DFT results

Within r2SCAN, La3Al5S12 (lanthanum aluminum sulfide) in Ia-3d (300 K) is found to have an isotope-pure lattice thermal conductivity (LTC) of 3.7 W m-1 K-1, a ρc_v of 1.67 MJ/(m³ K), a heat-capacity-weighted mean anharmonic linewidth relative to frequency (%) of 1.5 and a force from third-order IFCs as % of that from second-order IFCs at classical thermal displacements of 18.
Cd2CP2O6Cl2·5H2O in P-1 was studied in r²SCAN+rVV10 shifted to the HSE06 gap, where its energy at which direct absorption first reaches 1 per micrometre equals 6.14 eV, its theoretical optical absorption onset relative to Eg equals 0.49 eV, its energy at which direct absorption first reaches 10 per micrometre equals 7.02 eV, its α_dir(589 nm) equals 0.00 per μm and its ideal solar cell efficiency η (thickness L = 0.5 μm, direct absorption) equals 0.0 %.
Within PBEsol, Nb2Pt in I4/mcm (at 6 GPa) is found to have a frequency of the lowest Γ-point optical mode (negative values denote imaginary frequencies) of 88.62 cm^-1.
Cmcm CaPtO3(011) covered by Fm-3m KCl(100) was studied in r²SCAN+rVV10, where its work per unit area to separate the interface into two free surfaces equals 0.672 J/m², its minimum distance across the interface d_min equals 2.38 Å and its interface dipole (ID) equals -1.60 eV.
Within r2SCAN, BaBi2Al4O12 (barium bismuth aluminum oxide) in I4/m is found to have an atomic volume of 11.9 Å³/atom.
The (001) facet of BaAu intermetallic in Pnma was studied in r2SCAN, where its r2SCAN molecular adsorption energy of N2 equals -0.25 eV.
Within r2SCAN, Ag5AuSe3 (silver gold selenide) in P-1 is found to have a mean atoms-in-molecules (AIM) charge on Ag of 0.32 e, a mean atoms-in-molecules (AIM) charge on Au of -0.05 e and a mean atoms-in-molecules (AIM) charge on Se of -0.52 e.
Within r2SCAN, La2NTeF in I-4m2 is found to have a maximum thickness-shear electromechanical coupling coefficient k² of 5.5 %, a maximum effective transverse piezoelectric coefficient e31,f of 0.82 C/m² and a maximum energy harvesting figure of merit of 2.1 GPa.